{"compound": "Ni3Zn22", "space_group": "C2/m, #12", "method": "r2SCAN+DMFT at 600 K with a fixed double counting", "share of the density of states projected onto magnetic ions at the poorer gap edge in dynamical mean-field theory (0 if there is no gap or a wide band sets it) [%]": 0.00, "electronic heat capacity coefficient by DMFT [mJ/(mol K²)]": 12.07}
{"compound": "ScTaC2", "space_group": "R-3m, #166", "method": "PBEsol+DMFT at 600 K with a fixed double counting", "share of the density of states projected onto magnetic ions at the poorer gap edge in dynamical mean-field theory (0 if there is no gap or a wide band sets it) [%]": 0.00, "electronic heat capacity coefficient by DMFT [mJ/(mol K²)]": 1.316}